First-principles data

| compound | space group | case | measured | method | remark | result |
|---|---|---|---|---|---|---|
| ZrLi | Pm-3m | - | - | DFT (PBEsol) | without LO-TO splitting | highest-frequency Γ mode without LO–TO splitting 406 cm^-1 |
| Cr2VTe4 | C2/m | - | - | DFT (PBE) | - | total magnetic moment per atom 0.5 μ_B/atom |
| Mn6PdAu2 | Immm | double counting: fixed, kelvin: 600 | - | PBEsol+DMFT at 600 K with a fixed double counting, paramagnetic | - | computed paramagnetic-phase band gap from dynamical mean-field theory 0.0 eV; max. long-lived local moment m_z (DMFT, PM phase) 3.8 μB; maximum DMFT instantaneous local moment √⟨m_z²⟩ 3.86 μB |
| KTaH3 | Pm-3m | - | - | r2SCAN meta-GGA | - | atomic volume 13 Å³ per atom |
| Nd3InC | Pm-3m | - | - | r2SCAN meta-GGA | - | rigidity modulus 50 GPa; Young's modulus E 120 GPa |
| TiBe2B4 | Immm | - | - | r2SCAN meta-GGA | - | total magnetic moment per atom 0.0 μ_B/atom |
| Pt5InSi | P4/mmm | - | - | r2SCAN meta-GGA | - | electrical resistivity at 300 K 16 uOhm cm |
| Pb2WO5 | C2/m | - | - | r2SCAN meta-GGA | - | electron DOS mass 1.17 m0; lightest principal electron mass 0.67 m0; effective electron mass m_n* in the direction of largest mass 2.20 m0; CB to CB+1 separation ΔE at the CBM k-point 0.73 eV; hole DOS mass 4.32 m0; hole effective mass in the lightest direction 1.34 m0 |
| cubic BaTiO3 | Pm-3m | - | BaTiO3 (P4mm): electron mass = 6.5 m_e (n-type) | r2SCAN meta-GGA | - | electron DOS mass 2.555 m0; lightest principal electron mass 0.72 m0; effective electron mass m_n* in the direction of largest mass 0.72 m0; CB to CB+1 separation ΔE at the CBM k-point 0.00 eV; hole DOS mass 6.658 m0; hole effective mass in the lightest direction 1.942 m0 |
| fluorite-type PtGa2 | Fm-3m | +2.25% shear strain between [110] and [001] | - | r2SCAN meta-GGA | - | lowest zone-center optical phonon frequency (negative if imaginary) 163.9 cm^-1 |
| MgMn2Ni4Al | P4/mmm | - | - | r2SCAN meta-GGA | - | highest magnetic moment on any atom 3.74 μB; spontaneous magnetization 1.19 T; magnitude of the spin polarisation of the Fermi-level density of states 44 %; energy by which FM order is favored over the best competing order 69.5 meV per magnetic atom |
| zinc-blende CdSe | F-43m | - | density = 5.655 g/cm³ (zincblende, 300 K), a = 6.077 Å (zinc blende) | DFT (PBEsol) | - | density ρ 5.628 g/cc; mean nearest-neighbour (NN) spacing 2.637 Å; unit-cell parameter a 6.090 Å; min. NN distance for Cd 2.637 Å |